First-principles data

We ran r2SCAN meta-GGA on CsNbS3 (space group Amm2) (remark: doubtful: it relaxed to a cell whose proportions differ from the given one's by over 8%) and found that its conventional cell volume is 301.9 Å³ and its number of atoms in the cell is 10.
We ran DFT (PBEsol) on cubic perovskite BaRuO3 (space group Pm-3m) and found that its volume of the conventional unit cell (Z = 1) is 62.66 Å³.
We ran HSE06 hybrid DFT on Sn2BO3Cl (space group P321) and found that its volume of the unit cell is 129.2 Å³ and its number of atoms in the cell is 7.
We ran r2SCAN meta-GGA on isokite (CaMg(PO4)F) and found that its unit cell volume (32 atoms) is 363.8 Å³.